Calculated properties

Pb3Zr2TiO9 (Amm2, no. 38)
functional: GGA-PBE
conventional cell volume: 428.8 Å³
number of atoms in the cell: 30

Tl3InP2Bi2 (C2, no. 5)
functional: GGA-PBEsol
conventional cell volume (Z = 2): 520.3 Å³
volume per atom: 32.52 Å³

In4As3P (P-43m, no. 215)
functional: GGA-PBE
conventional cell volume (8 atoms): 230.7 Å³
volume per atom: 28.83 Å³

Ni6GaSn (P-6m2, no. 187)
functional: r2SCAN+rVV10
conventional cell volume (Z = 1): 93.60 Å³

Cd3LaZr2 (P4/mmm, no. 123)
functional: BEEF-vdW
conventional cell volume: 145.0 Å³
number of formula units Z: 1
volume per atom: 24.17 Å³

Ta2WNbP4 (P-6m2, no. 187)
functional: vdW-DF2
conventional cell volume (8 atoms): 133.8 Å³

cesium hexachlorogermanate (Cs2GeCl6) (Fm-3m, no. 225)
functional: HSEsol
conventional cell volume (36 atoms): 1074 Å³

TiFeAs (P-62m)
functional: mBEEF
remark: doubtful: the cell isn't fully relaxed
conventional cell volume: 117.1 Å³
number of formula units Z: 3
volume per atom: 13.02 Å³

delta-TaN (Fm-3m)
functional: PET-OMat-S (machine-learned potential)
conventional cell volume: 86.27 Å³
number of formula units Z: 4

SrCeS3 (Pnma, no. 62)
functional: r²SCAN
conventional cell volume (20 atoms): 493.8 Å³

ThPd (Pnma, no. 62)
functional: GGA-PBE
conventional cell volume (8 atoms): 197.0 Å³

Tl6AsPO8 (P3)
functional: MACE-MPA-0 (machine-learned potential)
conventional cell volume: 375.1 Å³
number of atoms in the cell: 16
volume per atom: 23.45 Å³

Ge3Si11 (Imm2)
functional: GGA-PBEsol
conventional cell volume: 575.6 Å³
number of atoms in the cell: 28

Hg3SnTe3S (Cm, no. 8)
functional: PET-OMAD-S (machine-learned potential)
conventional cell volume (Z = 4): 851.0 Å³

Cd5SeTe4 (R3m, no. 160)
functional: GGA-PBE
conventional cell volume (hexagonal axes): 1047 Å³
number of atoms in the cell: 30

C56H62Si2 (P-1, no. 2)
functional: PET-OMat-S+D3(BJ) (machine-learned potential)
remark: doubtful: the cell isn't fully relaxed
conventional cell volume: 1072 Å³
number of atoms in the cell: 120

Rb2NaLiTe2 (Pccm)
functional: r2SCAN+rVV10
conventional cell volume: 411.0 Å³
number of atoms in the cell: 12
volume per atom: 34.25 Å³

Sn2ZrS6 (P-3m1, no. 164)
functional: PET-OMat-S+D3(BJ) (machine-learned potential)
conventional cell volume: 201.0 Å³
number of formula units Z: 1

KLi5Nb6O12 (P31m, no. 157)
functional: r²SCAN
conventional cell volume: 491.5 Å³
number of formula units Z: 2
volume per atom: 10.24 Å³

SrPdCuAl5 (P4mm, no. 99)
functional: r²SCAN
conventional cell volume: 152.4 Å³
number of formula units Z: 1
volume per atom: 19.05 Å³

Zr2TiZn3 (P4/mmm)
functional: HSE12s
conventional cell volume (6 atoms): 105.2 Å³
volume per atom: 17.53 Å³

NbRu (Pmmn, no. 59)
functional: TM
conventional cell volume (Z = 2): 63.34 Å³

tetragonal tungsten disilicide (I4/mmm, no. 139)
functional: r2SCAN+D3(BJ)
conventional cell volume: 79.36 Å³
number of formula units Z: 2
volume per atom: 13.23 Å³

EuBe2As2 (P-3m1, no. 164)
functional: r²SCAN
conventional cell volume (Z = 1): 91.95 Å³
volume per atom: 18.39 Å³